Computed values

With DFT (PBEsol), we obtain for the Ru-Cu compound Ru5Cu (#189) a unit cell volume of 78.29 Å³ and a number of atoms in the cell of 6.

Calculations on Ca3Sc4O9 (R-3) with hybrid DFT (HSE06) yield a unit-cell volume (hexagonal axes, Z = 3) of 621.4 Å³ and a volume per atom of 12.95 Å³.

Calculations on α-GeTe (R3m) with optB88-vdW yield a unit-cell volume (hexagonal axes, Z = 3) of 170.6 Å³ and a volume per atom of 28.44 Å³.

With DFT (r2SCAN), we obtain for M'-yttrium tantalate (#13) a volume of the unit cell of 147.2 Å³ and a number of atoms in the cell of 12.

With DFT (PBEsol), we obtain for the potassium palladium sulfide K2PdS2 (#36) a volume of the conventional unit cell of 485.8 Å³ and a number of atoms in the cell of 20.

With PET-MAD-S 1.6 (machine-learned potential), we obtain for SnGeSi6 (Pm) a unit-cell volume (8 atoms) of 176.8 Å³ and a volume per atom of 22.10 Å³.

Calculations on Hf2ZrWN4 (P3m1) with DFT (PBEsol) yield a unit cell volume of 88.67 Å³ and a number of atoms in the cell of 8.

With DFT (r2SCAN), we obtain for KHBr2 (#140) a cell volume V (Z = 4) of 442.5 Å³.

Calculations on the magnesium iron oxide MgFeO2 (#123) with MACE-MPA-0 (machine-learned potential) yield a unit cell volume (4 atoms) of 42.47 Å³.

With DFT (PBEsol), we obtain for the Mn-Cu-Hg compound MnCu4Hg5 (#123) a unit cell volume of 160.9 Å³ and a number of atoms in the cell of 10.

Calculations on copper monoselenide (CuSe) (#216) with r²SCAN+rVV10 yield a unit-cell volume of 159.0 Å³ and a number of formula units Z of 4.

With DFT (r2SCAN), we obtain for Ti4SnPN2 (P-6m2) a unit cell volume of 106.0 Å³ and a number of atoms in the cell of 8.